Simulation summary

- triclinic Ca(HSO4)2·2H2O (space group No. 2): r2SCAN+rVV10 total spin moment 0.00 μB per formula unit
- VCo2 (space group P-3m1): GGA-PBE (remark: another spin order may be lower) total spin moment 1.67 μB per formula unit